Calculations on monoclinic C<sub>10</sub>H<sub>8</sub>ClN<sub>3</sub>O<sub>4</sub> (space group P2<sub>1</sub>, monoclinic) with r2SCAN+rVV10 yield a hull distance of 359 meV/atom, a crystal binding energy relative to isolated atoms of 4.96 eV atom⁻¹ and a mass density of 1.68 g/cc.
Calculations on interstitial As (As<sub>i</sub>) in orthorhombic AlSr<sub>3</sub>As<sub>3</sub> (space group Cmce, orthorhombic) (in the growth that favours it most) with r2SCAN+rVV10 with HSE06 band edges yield a ΔH<sub>f</sub> (E<sub>F</sub> = E<sub>VBM</sub> + E<sub>g</sub>/2) of 2.10 eV.
Calculations on Y3RuO7 (space group C2221) with r2SCAN yield a stiffness coefficient c<sub>44</sub> of 99.4 GPa, a stiffness coefficient c<sub>55</sub> of 90.2 GPa and a stiffness coefficient c<sub>66</sub> of 85.1 GPa.
Calculations on cubic Be<sub>5</sub>Co (space group F-43m, cubic) with r2SCAN yield an average QTAIM charge of Co of -2.29 e and an average QTAIM charge of Be of 1.42 e.
Calculations on monoclinic C<sub>12</sub>H<sub>12</sub>Br<sub>2</sub>CuN<sub>2</sub> (space group C2/c, monoclinic) with r2SCAN+rVV10 yield an electron effective mass of 18.00 mₑ.
With r2SCAN+rVV10, we obtain for VMoTe4 (space group P-6m2) a K<sub>0</sub> of 37 GPa.
Calculations on monoclinic Bi<sub>3</sub>Sb<sub>3</sub>Se<sub>2</sub>Te<sub>7</sub> (space group Cm, monoclinic) with LDA yield a calculated largest eigenvalue gap in the neighborhood of the Fermi level of 0.357 eV and a calculated energy gap between occupied and unoccupied states of 0.357 eV.
Calculations on hexagonal Pu<sub>3</sub>GeC (space group P6<sub>3</sub>/mmc, hexagonal) with r2SCAN yield a CIELAB lightness of 75, a colour parameter a* of -2, a b* value of 3 and a CIELAB chroma of 4.
Calculations on trigonal Al<sub>2</sub>In<sub>4</sub>PAs<sub>5</sub> (space group P3m1, trigonal) with GAM yield a minimum optical phonon frequency ω<sub>min</sub> at the Γ point (imaginary modes negative) of 30.70 1/cm.
Calculations on orthorhombic PdYAs (space group Pnma, orthorhombic) with r2SCAN yield an E<sub>f</sub> of -1.31 eV atom⁻¹.
Calculations on a (101) slab of GaPt<sub>3</sub> (about 9 Å thick) with HSE06 yield an average DOS within approximately ±0.2 eV of the Fermi level of 0.446 states/eV per atom.
Calculations on Ti<sub>2</sub>SiC MAX phase with r2SCAN yield a K<sub>0</sub> of 175 GPa.
Calculations on Rb2MgCdCl6 (space group R-3m) with r2SCAN+rVV10 yield an E(VB) − E(VB−1) of 0.00 eV.
Calculations on triclinic C<sub>14</sub>H<sub>10</sub>BrMnN<sub>2</sub>O<sub>3</sub>S (space group P-1, triclinic) with r2SCAN+rVV10 yield an E(VB) − E(VB−1) of 0.00 eV.
Calculations on trigonal RuNi<sub>2</sub>Zr<sub>2</sub>GdSb<sub>3</sub> (space group P3m1, trigonal) with HSE06 yield a calculated bandgap of 0.83 eV.
With r2SCAN, we obtain for orthorhombic AgYSrSeS<sub>2</sub> (space group Cmcm, orthorhombic) an E(VB) − E(VB−1) of 0.00 eV.
With r2SCAN + SOC, we obtain for SrCa2VF8 (space group P2/m) a μ<sub>orb</sub> of V (spins ∥ b) of -0.029 μ_B.
With r2SCAN+rVV10, we obtain for amorphous Si<sub>0.8</sub>B<sub>0.2</sub>O<sub>1.18</sub>N<sub>0.48</sub> (remark: a learned potential made the glass) an isochoric specific heat capacity from harmonic phonons at 100 K of 0.238 J g⁻¹ K⁻¹, an isochoric specific heat capacity from harmonic phonons at 150 K of 0.390 J g⁻¹ K⁻¹, an isochoric specific heat capacity from harmonic phonons at 200 K of 0.525 J g⁻¹ K⁻¹, an isochoric specific heat capacity from harmonic phonons at 250 K of 0.642 J g⁻¹ K⁻¹, an isochoric specific heat capacity from harmonic phonons at 300 K of 0.742 J g⁻¹ K⁻¹ and an isochoric specific heat capacity from harmonic phonons at 400 K of 0.897 J g⁻¹ K⁻¹.
Calculations on the (0 1 0) surface plane of monoclinic Bi<sub>3</sub>TlTe<sub>2</sub>I<sub>6</sub> (space group C2, monoclinic) with r2SCAN+rVV10 yield a γ<sub>surf</sub> of 0.23 J/m^2.
Calculations on NiPtCu8 (space group P4/m) (+1.6% biaxial strain in the (001) plane) with r2SCAN yield a cell volume per atom of 11.9 Å3/atom.
With r2SCAN, we obtain for Y6AsP2S3 (space group C2/m) an Y 4d PDOS at E<sub>F</sub> (states/eV/Y atom) of 0.52, an As 4s PDOS at E<sub>F</sub> (states/eV/As atom) of 0.004, an As 4p PDOS at E<sub>F</sub> (states/eV/As atom) of 0.089, a P 3p PDOS at E<sub>F</sub> (states/eV/P atom) of 0.069 and a S 3p PDOS at E<sub>F</sub> (states/eV/S atom) of 0.071.
Calculations on orpiment (arsenious sulfide) (space group P2<sub>1</sub>/c, monoclinic) (+2% biaxial strain in the (010) plane, other dimensions held) with r2SCAN+D3(BJ) yield a mean nearest-neighbor separation of 2.272 angstrom, a min. S–1NN distance of 2.255 angstrom and a maximum first-shell S–neighbour separation r<sub>max</sub> of 2.304 angstrom.
With r2SCAN, we obtain for tetragonal Rh<sub>5</sub>TiSc<sub>4</sub> (space group P4/mmm, tetragonal) an E<sub>f</sub> of -1.01 eV atom⁻¹.
Calculations on Al incorporated on the Zn sublattice (AlZn) in orthorhombic MoZnTeO<sub>6</sub> (space group P2<sub>1</sub>2<sub>1</sub>2, orthorhombic) with r2SCAN+rVV10 with HSE06 band edges (remark: further charges may be stable) yield a zero-phonon line (ZPL) for hole capture at q = 0 of 3.20 eV, a Franck–Condon relaxation energy on hole trapping by the 0 charge state of 0.99 eV, a mean energy of the phonons coupled to hole capture by a centre of charge 0 of 70 meV, a lower bound on the electron–phonon coupling strength (Huang–Rhys S) for hole capture at defect charge 0 of 14.2, a classical barrier for nonradiative hole capture in charge state 0 of 1.23 eV and a free-to-bound emission peak (radiative hole capture, initial q = 0) of 2.21 eV.